TaW [Imma] | r2SCAN meta-GGA | ħΩ_p 6.6 eV | ⟨v_F²⟩^(1/2) 0.66 ×10⁶ m/s | Allen–Dynes logarithmically averaged phonon energy 16 meV | Allen–Dynes root-mean-square phonon frequency ω2 18 meV | Eliashberg function moment 2∫ω α²F(ω) dω 120 meV² | phonon energy ħω where cumulative λ(ω) reaches λ/2 18 meV
O13 P2 Te4 [P21/c] | r2SCAN+rVV10 shifted to the HSE06 gap | refractive index n at 49° from [100] (λ = 589 nm) 2.04 | index of refraction along b at a wavelength of 589 nm 2.04 | n at 589 nm along the indicatrix axis 21° from the crystallographic c axis 2.10
Li1 O9 Pu2 Rb3 [P-3m1] | r2SCAN meta-GGA | average electron effective mass 4.00 mₑ
BaTi6O11 [Cmc21] | r2SCAN+U | effective electron mass in the b direction 1.2 mₑ | electron effective mass along the a axis 4.3 mₑ | electron effective mass along the c axis 31 mₑ
PtSnS4 [C2/m], electrons | HSE06 + spin-orbit coupling | Seebeck coefficient S at T = 600 K and doping concentration 1e+18 cm⁻³ -726 μV K⁻¹ | Seebeck coefficient S at T = 600 K and doping concentration 1e+19 cm⁻³ -528 μV K⁻¹ | Seebeck coefficient S at T = 600 K and doping concentration 1e+20 cm⁻³ -333 μV K⁻¹ | Seebeck coefficient S at T = 600 K and doping concentration 1e+21 cm⁻³ -154 μV K⁻¹
W2MoCrN4 [P-6m2] | GGA-PBEsol | cell volume per atom 9 Å³/atom
Ce1 Hg2 I8 [C2/m] | r2SCAN+rVV10 | mean energy of the filled iodine 5p states measured from the valence band edge -1.59 eV
YHf2Zn9 [R-3m] | r2SCAN meta-GGA | zz component of the Y electric-field-gradient tensor in its principal axis system -1.14 ×10²¹ V/m² | EFG asymmetry (Y) 0.00 | zz component of the Hf electric-field-gradient tensor in its principal axis system 6.28 ×10²¹ V/m² | EFG asymmetry (Hf) 0.00 | Hf quadrupolar coupling constant CQ (absolute value) 511 MHz | frequency of the uppermost Hf NQR line 110 MHz
Cu6 Ga1 Sn1 [Pmm2] | r2SCAN meta-GGA | zz component of the Ga electric-field-gradient tensor in its principal axis system 1.48 ×10²¹ V/m² | EFG asymmetry (Ga) 0.56 | Ga quadrupolar coupling constant CQ (absolute value) 6.14 MHz | frequency of the uppermost Ga NQR line 3.23 MHz | zz component of the Sn electric-field-gradient tensor in its principal axis system 1.55 ×10²¹ V/m² | EFG asymmetry (Sn) 0.36
BaTe3 [Pmma] | r2SCAN+rVV10 | 5p-projected electron count per Ba site in the occupied bands 6.0 | mean energy of the filled barium 5p states measured from the Fermi level -13.72 eV | 5s-projected electron count per Te site in the occupied bands 1.9 | mean energy of the filled tellurium 5s states measured from the Fermi level -11.03 eV | 5p-projected electron count per Te site in the occupied bands 4.5 | mean energy of the filled tellurium 5p states measured from the Fermi level -2.57 eV
K2ZrGe2O7 [C2/c], Ba on K's site, in the growth that favours it most | r2SCAN with HSE06 band edges | defect formation enthalpy with the Fermi energy at midgap -0.43 eV
LaRh2Ge [Cmcm] | r2SCAN meta-GGA | Fermi-level density of states 0.42 per eV per atom
Cu2 Hf1 S2 Se1 [C2/m] | r2SCAN meta-GGA | mean energy of the filled sulfur 3p states measured from the valence band edge -3.78 eV
O8 Ra1 Ru1 S2 [P-3] | HSE06 hybrid DFT | net magnetic moment μ 0.0 Bohr magnetons per atom
Sc6Ru7Al16 [Fm-3m] | r2SCAN meta-GGA | ε1 at 633 nm -3.3 | imaginary part of the dielectric constant at a wavelength of 633 nm 13
In1 Sn1 Te3 [C2/m] | r2SCAN+rVV10 | ε1 at 633 nm 12 | imaginary part of the dielectric constant at a wavelength of 633 nm 15